DFT results

Crystal	Space group	Method	Remark	Result
LiF2H	R-3m, No. 166	GW (G0W0 from PBE)	-	calculated band gap 12.69 eV
CrB-type tantalum monoboride (111) on hexagonal terbium(10-10)	-	r²SCAN+rVV10	-	W_sep 3.34 J m⁻²; shortest interfacial contact distance 2.67 angstrom; work function difference (film minus the substrate) 0.99 eV
KHgPdCl6	C2, No. 5	HSE06	-	maximum magnitude of the atomic-sphere moment μ(Pd) 0.56 μ_B; maximum magnitude of the atomic-sphere moment μ(Cl) 0.14 μ_B
BaNi2Sn2O7	I4/mmm	r²SCAN+U	-	net magnetization 0.00 μB per atom
MgRuCuSn	F-43m	PET-OMat-S (machine-learned potential)	without LO-TO splitting	ω_max(Γ) 264 cm⁻¹
ZrRu4Zn2Ge	P4/mmm, No. 123	r²SCAN	-	Curie temperature (Tc) 92 K; magnetic transition temperature from mean-field theory (MFT) 125 K; TCW 125 K; spin-wave bandwidth 365 meV
CsAgI2	I4/mcm, No. 140	r²SCAN+rVV10	-	ΔE_hull 6 meV per atom; cohesive energy 2.75 eV/atom; ρ 5.33 g/cc; ΔEf with SOC -1.022 eV/atom
Rb4CoSi2O7	P-1, No. 2	r²SCAN+U	-	site-projected magnetic moment of Co 2.54 μ_B